According to r2SCAN meta-GGA, the dilute La_Ni defect in Ni4B3 (C2/c) (remark: with a chemical potential of -0.48 eV for the replaced atom) has a ΔH_sol (elemental solute reference) of 2.46 eV. According to r2SCAN meta-GGA, an isolated Mn solute atom in ω-zirconium (remark: it replaces Zr) has a ΔH_sol (elemental solute reference) of 0.43 eV, a dissolution enthalpy under solute-saturated conditions of 0.69 eV, a change in volume on solute incorporation of -5.9 Å³ per solute atom and a magnetic moment m of the solute of 4.0 μ_B.